First-principles data

compound & space group & method & remark & net magnetic moment [μB/atom] \\
\hline
hexagonal NbTaBaO$_{6}$ & P-6 & DFT-PBEsol & - & 0.00 \\
Sr4BiSbO & I4mm & DFT-r2SCAN & - & 0.00 \\
orthorhombic NiB & Cmcm & DFT-r2SCAN & - & 0.00 \\
NaCl-type ZrS & - & DFT-r2SCAN & - & 0.00 \\
SiO(OH)F & P212121 & r2SCAN+rVV10 & - & 0.00 \\
hexagonal Pt$_{2}$Ba$_{2}$I & P6$_{3}$/mmc & r2SCAN+rVV10 & the magnetic order is undecided & 0.04 \\
Li3Co2Fe2O8 & C2/m & r2SCAN+U & - & 0.47 \\
monoclinic NbKSeBr$_{4}$ & C2 & r2SCAN+rVV10 & - & 0.00 \\